DFT results

Q: What does r2SCAN give for rhombohedral Al3OF7 [R3]?
A: The magnetic moment is 0.00 μB per formula unit.

Q: What does r²SCAN+rVV10 give for orthorhombic Ta3Se4 [Pnnm]?
A: The total magnetic moment is 0.00 μB per formula unit.

Q: What does r2SCAN give for triclinic KCo3Ru4O12 [P-1] (remark: the magnetic order is undecided)?
A: The magnetic moment is 4.0 μB/formula unit.

Task: estimate the r2SCAN result for tetragonal ErCd2Ga2 [I4/mmm] (remark: 4f moments left out).
Answer: net magnetic moment 0.00 μB per formula unit

Q: What does PBEsol give for Cu3In2Al [P6/mmm]?
A: The total spin moment is 0.00 μB/formula unit.

Q: What does r²SCAN+rVV10 give for rhombohedral LaIr3 [R-3m]?
A: The magnetic moment is 0.00 μB/formula unit.

Q: What does r2SCAN give for CuCoCl3I [P1] (remark: another spin order may be lower)?
A: The net magnetic moment is 4.00 μB/formula unit.

Q: What does r2SCAN give for C15 LuFe2 [Fd-3m]?
A: The net magnetisation per formula unit is 3.7 μB.

Task: estimate the SOGGA11 result for MnO [P-62m] (remark: another spin order may be lower).
Answer: total magnetic moment 4.67 μB per formula unit

Q: What does r2SCAN give for tetragonal KCuZnTe2 [I-4m2]?
A: The net moment per formula unit is 0.00 μB.

Q: What does r2SCAN give for Ir2PtCo3 [P4/mmm] (remark: another spin order may be lower)?
A: The total magnetic moment is 8.49 μB per formula unit.

Q: What does r2SCAN give for Co4SiGe [P4/mmm] (remark: doubtful; another spin order may be lower)?
A: The magnetic moment is 2.79 μB per formula unit.

Task: estimate the PBE result for tetragonal Co2CrSi [I4/mmm].
Answer: total magnetic moment 0.00 μB per formula unit

Task: estimate the r²SCAN+rVV10 result for trigonal Sr4SnTe5 [P-3m1].
Answer: net magnetisation per formula unit 0.00 μB

Task: estimate the r²SCAN+rVV10 result for cubic LiMgP7 [P213].
Answer: net moment 0.00 μB/formula unit

Task: estimate the r2SCAN result for trigonal RbCu3O2 [P-3m1].
Answer: magnetic moment 0.00 μB/formula unit

Q: What does r²SCAN+rVV10 give for FeSc2Te4 [P2/m]?
A: The magnetic moment is 0.00 μB per formula unit.

Q: What does r²SCAN+rVV10 give for CsBe4AsP2 [P4/mmm]?
A: The net magnetic moment is 0.00 μB/formula unit.

Task: estimate the r²SCAN+rVV10 result for Tl2SrCl4 [P4/mmm].
Answer: net magnetic moment 0.00 μB per formula unit

Q: What does HSE06 give for monoclinic FePd3Ni2 [P2/m] (remark: doubtful: it relaxed to a cell whose proportions differ from the given one's by over 8%; another spin order may be lower)?
A: The magnetic moment per formula unit is 6.24 μB.

Q: What does r2SCAN give for trigonal Ba2Nb3O9 [P-3m1]?
A: The magnetic moment is 0.00 μB per formula unit.

Task: estimate the r2SCAN result for tetragonal K2BaF4 [I41/amd].
Answer: total magnetization 0.00 μB per formula unit

Q: What does r2SCAN give for hexagonal K9Pb [P-6m2]?
A: The total magnetic moment per formula unit is 0.41 μB.

Task: estimate the r2SCAN result for tetragonal NiCu2Ag3Al2 [P4/nmm].
Answer: magnetic moment per formula unit 0.00 μB

Q: What does r2SCAN give for cubic Ir2MnGa [Fm-3m]?
A: The total magnetic moment is 0.00 μB per formula unit.

Task: estimate the r²SCAN+rVV10 result for monoclinic BiSc2AlTe5 [P21/m].
Answer: total spin moment 0.00 μB per formula unit

Q: What does MS2 give for chalcocyanite (CuSO4) (remark: in its own antiferromagnetic order)?
A: The net moment is 0.00 μB/formula unit.

Q: What does r2SCAN give for KCu2H3P2O8F2 [C2/m]?
A: The total magnetic moment per formula unit is 0.00 μB.

Task: estimate the LAK result for fct CoPt.
Answer: magnetic moment 2.46 μB per formula unit

Q: What does LDA give for monoclinic CrPSe4 [C2/m] (remark: other calculations of this phase find no net moment)?
A: The net magnetisation per formula unit is 2.95 μB.

Task: estimate the r2SCAN result for tetragonal CaPt2Zn4 [I4/mmm].
Answer: total magnetization 0.00 μB per formula unit

Task: estimate the r2SCAN result for hexagonal K2NiP [P-6m2].
Answer: net magnetic moment 0.00 μB/formula unit